Simulation summary

With r2SCAN+rVV10 with HSE06 band edges, we obtain for a Se-on-S antisite (Se_S) in rhombohedral MgGa2Se2S2 [R-3m, #166] (under the most favorable growth conditions for the defect) a formation energy E_f of the defect with charge +1 for a Fermi level at the top of the valence band of -0.35 eV and a formation energy E_f of the defect with charge 0 for a Fermi level at the top of the valence band of 0.04 eV.